PBEsol run on V2MnIr3 intermetallic (space group P4/mmm, No. 123) finished: unit cell volume = 81.68 Å³, number of formula units Z = 1, volume per atom = 13.61 Å³